{"formula": "Pt₂RhGe", "sg": "Fmmm", "xc": "r2SCAN, harmonic", "ratio of the lowest phonon gap's upper edge to its lower (1 if there is no gap) by r2SCAN": 1.17, "zero-point energy by r2SCAN [meV per atom]": 25.5, "vibrational entropy at 298 K by r2SCAN [J/(mol K)]": 154.8}
{"formula": "NdNiGa", "sg": "Pnma", "xc": "r²SCAN", "energy above hull [meV/atom]": 0.0, "states at Fermi level [per eV per atom]": 0.63, "unenhanced Sommerfeld coefficient [mJ/(mol K²)]": 4.44, "density [g/cm³]": 7.99}
{"formula": "Sc₂Hf₃N₄", "sg": "P3̄m1", "xc": "r²SCAN", "vibrational entropy (50 K) [J/(mol K)]": 9.9, "vibrational entropy (100 K) [J/(mol K)]": 44.1, "vibrational entropy (200 K) [J/(mol K)]": 118.8, "vibrational entropy (298 K) [J/(mol K)]": 182.7, "vibrational entropy (600 K) [J/(mol K)]": 321.3, "vibrational entropy (1000 K) [J/(mol K)]": 431.1}
{"formula": "WTaMo₄", "sg": "Cmmm", "xc": "PBEsol+DMFT", "electronic heat capacity coefficient γ [mJ/(mol K²)]": 7.476}
{"formula": "RbAg₂(CO₃)₂", "sg": "P1̄", "xc": "r²SCAN", "energy above hull [meV/atom]": 50, "cohesive energy [eV/atom]": 4.66, "states at Fermi level [per eV per atom]": 0.21, "unenhanced Sommerfeld coefficient [mJ/(mol K²)]": 5.5, "density [g/cm³]": 4.07}
{"formula": "Ga₅P₃Se₃", "sg": "Pmm2", "xc": "r²SCAN", "vibrational entropy (50 K) [J/(mol K)]": 35, "vibrational entropy (100 K) [J/(mol K)]": 109, "vibrational entropy (200 K) [J/(mol K)]": 239, "vibrational entropy (298 K) [J/(mol K)]": 333, "vibrational entropy (600 K) [J/(mol K)]": 515, "vibrational entropy (1000 K) [J/(mol K)]": 652}
{"formula": "KAgV₂Te₂O₁₂", "sg": "Cc", "xc": "r2SCAN+U, harmonic", "ratio of the lowest phonon gap's upper edge to its lower (1 if there is no gap) by r2SCAN+U": 1.06, "zero-point energy by r2SCAN+U [meV per atom]": 69.5, "vibrational entropy at 298 K by r2SCAN+U [J/(mol K)]": 374}
{"formula": "Zr₅Rh₂Al₄", "sg": "Pbam", "xc": "r²SCAN", "energy above hull [meV/atom]": 40, "cohesive energy [eV/atom]": 5.56, "states at Fermi level [per eV per atom]": 0.39, "unenhanced Sommerfeld coefficient [mJ/(mol K²)]": 10.1, "density [g/cm³]": 6.19}
{"formula": "PdAu₁₄In", "sg": "Amm2", "xc": "r²SCAN", "energy above hull [meV/atom]": 10, "cohesive energy [eV/atom]": 3.47, "states at Fermi level [per eV per atom]": 0.29, "unenhanced Sommerfeld coefficient [mJ/(mol K²)]": 11.0, "density [g/cm³]": 17.62, "formation energy with spin-orbit coupling [eV/atom]": -0.069}
{"formula": "LiGd₂RhO₆", "sg": "P2₁/c", "xc": "r²SCAN", "energy above hull [meV/atom]": 5, "cohesive energy [eV/atom]": 5.72, "states at Fermi level [per eV per atom]": 0.19, "unenhanced Sommerfeld coefficient [mJ/(mol K²)]": 4.5, "density [g/cm³]": 7.56}
{"formula": "CaCo₂As₂", "sg": "I4/mmm", "xc": "r²SCAN", "isochoric heat capacity (50 K) [J/(mol K)]": 26.5, "isochoric heat capacity (100 K) [J/(mol K)]": 71.5, "isochoric heat capacity (200 K) [J/(mol K)]": 106.5, "isochoric heat capacity (298 K) [J/(mol K)]": 116.0, "isochoric heat capacity (600 K) [J/(mol K)]": 122.5, "isochoric heat capacity (1000 K) [J/(mol K)]": 124.0}
{"formula": "Y₂AgIn₈", "sg": "P4/mmm", "xc": "r²SCAN", "energy above hull [meV/atom]": 24, "cohesive energy [eV/atom]": 3.13, "states at Fermi level [per eV per atom]": 0.37, "unenhanced Sommerfeld coefficient [mJ/(mol K²)]": 9.5, "density [g/cm³]": 7.40}